| compound | symmetry | system | method | computed E_gap [eV] |
|---|---|---|---|---|
| Ga4B3As7 | R3m | +2% biaxial strain in the (0001) plane, other dimensions held | GW (G0W0 from r2SCAN) | 0.78 |